Computed values

Cs2Se3 (space group Cmc21) / r2SCAN with spin–orbit coupling (remark: The undoped crystal's own electrons and holes change the coefficient by 10 μV/K or more up to 10¹⁹ per cm³ at 900 K, and the second set's often at heavier doping and lower temperature too. Those values, of which some even have their sign reversed, hang on the gap, and on giving electrons and holes the same relaxation time. r2SCAN usually makes a gap too narrow. HSE06 gives these bands a gap of 1.63 eV) / thermopower S (undoped, a direction, 600 K) -858 μV K⁻¹ / thermopower S (undoped, a direction, 900 K) -611 μV K⁻¹ / undoped thermopower at 600 K with ∇T along c -684 μV K⁻¹ / undoped thermopower at 900 K with ∇T along c -524 μV K⁻¹